Crystal & Symmetry & Method & Remark & Result \\
\hline
RhPtGe (rhodium platinum germanide) & No. 216 & HSE06 hybrid DFT & - & cell volume V (12 atoms) 188.4 Å³; volume per atom 15.70 Å³ \\
Sb$_{2}$Te & No. 129 & r²SCAN+D3(BJ) & - & cell volume V 190.5 Å³; number of formula units Z 2; volume per atom 31.75 Å³ \\
titanium nitride (TiN) & - & revPBE+D3 & - & cell volume V 73.28 Å³; number of formula units Z 4 \\
zinc-blende NbN & F-43m & DFT (PBEsol) & - & cell volume V (8 atoms) 105.1 Å³ \\
intermetallic HfPt$_{2}$Au & No. 123 & GAM & - & cell volume V 69.48 Å³; number of atoms in the cell 4; volume per atom 17.37 Å³ \\
VWS2Te2 & P3m1 & BEEF-vdW & - & cell volume V (6 atoms) 137.0 Å³ \\
TiZrSnS$_{6}$ (titanium zirconium tin sulfide) & No. 8 & rVV10 & - & cell volume V 404.4 Å³; number of atoms in the cell 18; volume per atom 22.46 Å³ \\
yttrium monocarbide (YC) & No. 12 & r2SCAN meta-GGA & - & cell volume V (Z = 4) 131.8 Å³ \\
PtPdV6Ge4 & Pm & DFT (PBEsol) & - & cell volume V (Z = 1) 165.7 Å³ \\
Zr3Pd4SbPAs2 & Fmm2 & DFT (PBEsol) & - & cell volume V 888.1 Å³; number of formula units Z 4; volume per atom 20.18 Å³ \\
thorium molybdate (ThMo$_{2}$O$_{8}$) & No. 19 & r2SCAN meta-GGA & - & cell volume V 737.0 Å³; number of atoms in the cell 44 \\
intermetallic EuAu$_{2}$ & No. 74 & r2SCAN meta-GGA & - & cell volume V 282.4 Å³; number of formula units Z 4; volume per atom 23.53 Å³ \\
rock salt tin monoselenide & - & r2SCAN meta-GGA & - & cell volume V (Z = 4) 217.7 Å³ \\
KPdGe (potassium palladium germanide) & No. 129 & r²SCAN+rVV10 & - & cell volume V (Z = 2) 148.7 Å³ \\
perovskite lanthanum scandate & - & SevenNet-0 (machine-learned potential) & - & cell volume V 271.5 Å³; number of formula units Z 4 \\
MgBCH & No. 13 & r2SCAN meta-GGA & - & cell volume V 306.2 Å³; number of formula units Z 8; volume per atom 9.570 Å³ \\
Ca$_{3}$Zn$_{5}$Ge (calcium zinc germanide) & No. 46 & DFT (PBEsol) & - & cell volume V (Z = 4) 719.3 Å³ \\
intermetallic TiAu$_{2}$ & No. 139 & PET-OMat (a learned potential that was trained on PBE), at its own relaxed structure and not DFT's & - & cell volume V (6 atoms) 102.8 Å³ \\
intermetallic SrMgCu$_{2}$Ag$_{2}$ & No. 164 & DFT (PBEsol) & - & cell volume V (6 atoms) 120.2 Å³ \\
PtSTe & No. 8 & PET-OMat-S (machine-learned potential) & - & cell volume V 404.0 Å³; number of formula units Z 6 \\
intermetallic HfSc$_{2}$Fe & No. 123 & DFT-LDA & - & cell volume V (Z = 1) 70.53 Å³ \\
Mo$_{12}$CoSi$_{3}$ (molybdenum cobalt silicide) & No. 47 & r2SCAN meta-GGA & - & cell volume V (Z = 1) 232.8 Å³ \\
Ba$_{2}$NiPdSb$_{2}$ (barium nickel palladium antimonide) & No. 187 & r²SCAN+rVV10 & - & cell volume V (6 atoms) 172.9 Å³ \\
Sr$_{4}$Mn$_{4}$Sn$_{3}$Ge (strontium manganese tin germanide) & No. 107 & DFT (PBEsol) & not the ground state & cell volume V 611.1 Å³; number of formula units Z 2 \\